DFT results

compound, space group, system, functional, volume [Å³ per atom]
orthorhombic SiTa, "Pnma, orthorhombic", [001] axis strained uniaxially by +0.5%, HSE06 hybrid DFT, 15.2